Calculated properties

1. LiNO3·3H2O (Cmcm, orthorhombic), free carriers (electrons): r2SCAN + SOC maximum S²σ/τ at 300 K 6.4 ×10¹⁰ W/(m K² s), maximum S²σ/τ at 600 K 10 ×10¹⁰ W/(m K² s), maximum S²σ/τ at 900 K 11 ×10¹⁰ W/(m K² s)
2. CsAu(NH3) (C2/c, monoclinic), free carriers (electrons): r2SCAN + SOC (remark: The undoped crystal's own electrons and holes change the coefficient by 10 μV/K or more up to 10¹⁸ per cm³ at 900 K, and the second set's often at heavier doping and lower temperature too. Those values hang on the gap, and on giving electrons and holes the same relaxation time. r2SCAN usually makes a gap too narrow. HSE06 gives these bands a gap of 1.08 eV) maximum S²σ/τ at 300 K 12 ×10¹⁰ W/(m K² s), maximum S²σ/τ at 600 K 25 ×10¹⁰ W/(m K² s), maximum S²σ/τ at 900 K 38 ×10¹⁰ W/(m K² s)
3. GaSi3C3N (Pm, monoclinic), p-type carriers: r2SCAN + SOC maximum S²σ/τ at 300 K 7.4 ×10¹⁰ W/(m K² s), maximum S²σ/τ at 600 K 28 ×10¹⁰ W/(m K² s), maximum S²σ/τ at 900 K 54 ×10¹⁰ W/(m K² s)
4. beta-NaCaAlF6, free carriers (electrons): HSE06 + SOC maximum S²σ/τ at 300 K 3.2 ×10¹⁰ W/(m K² s), maximum S²σ/τ at 600 K 9.1 ×10¹⁰ W/(m K² s), maximum S²σ/τ at 900 K 17 ×10¹⁰ W/(m K² s)
5. Cu2Al2SeS3 (C2), electrons: HSE06 + SOC maximum power factor per unit relaxation time (PF/τ) for Seebeck magnitudes ≥ 100 μV/K at 300 K 2.4 ×10¹⁰ W/(m K² s), maximum power factor per unit relaxation time (PF/τ) for Seebeck magnitudes ≥ 100 μV/K at 600 K 17 ×10¹⁰ W/(m K² s), maximum power factor per unit relaxation time (PF/τ) for Seebeck magnitudes ≥ 100 μV/K at 900 K 39 ×10¹⁰ W/(m K² s)
6. Ba2ZnBiAs (P21/m), holes: HSE06 + SOC maximum S²σ/τ at 300 K 2.8 ×10¹⁰ W/(m K² s), maximum S²σ/τ at 600 K 8.6 ×10¹⁰ W/(m K² s), maximum S²σ/τ at 900 K 14 ×10¹⁰ W/(m K² s)
7. barium bismuth oxide (BaBi2O6) (P-31m, trigonal), free carriers (electrons): HSE06 + SOC maximum S²σ/τ at 300 K 2.8 ×10¹⁰ W/(m K² s), maximum S²σ/τ at 600 K 7.6 ×10¹⁰ W/(m K² s), maximum S²σ/τ at 900 K 13 ×10¹⁰ W/(m K² s)
8. barium titanium oxide (Ba3Ti2O7) (Fmm2, orthorhombic), free carriers (electrons): r2SCAN + SOC maximum S²σ/τ at 300 K 11 ×10¹⁰ W/(m K² s), maximum S²σ/τ at 600 K 22 ×10¹⁰ W/(m K² s), maximum S²σ/τ at 900 K 34 ×10¹⁰ W/(m K² s)
9. m-Li2ZrO3, p-type carriers: r2SCAN + SOC maximum S²σ/τ at 300 K 22 ×10¹⁰ W/(m K² s), maximum S²σ/τ at 600 K 43 ×10¹⁰ W/(m K² s), maximum S²σ/τ at 900 K 49 ×10¹⁰ W/(m K² s)
10. KZnB3O6 (P-1), holes: HSE06 + SOC maximum S²σ/τ at 300 K 12 ×10¹⁰ W/(m K² s), maximum S²σ/τ at 600 K 18 ×10¹⁰ W/(m K² s), maximum S²σ/τ at 900 K 19 ×10¹⁰ W/(m K² s)
11. monoclinic NdNbO4, free carriers (electrons): HSE06 maximum S²σ/τ at 300 K 15 ×10¹⁰ W/(m K² s), maximum S²σ/τ at 600 K 36 ×10¹⁰ W/(m K² s), maximum S²σ/τ at 900 K 47 ×10¹⁰ W/(m K² s)
12. MgZnTe2 (Cm), electrons: r2SCAN + SOC maximum power factor per unit relaxation time (PF/τ) for Seebeck magnitudes ≥ 100 μV/K at 300 K 1.7 ×10¹⁰ W/(m K² s), maximum power factor per unit relaxation time (PF/τ) for Seebeck magnitudes ≥ 100 μV/K at 600 K 13 ×10¹⁰ W/(m K² s)